DFT results

crystal & symmetry & method & spin moment of Mn [μB] & spin moment of Ni [μB] & lab value \\
\hline
MnNi & P4/mmm & r2SCAN+rVV10 & 3.76 & 1.02 & MnNi (CuAu (L1_0) type, P4/mmm): ordered moment 4 μB (for Mn, 77 K, neutron diffraction) \\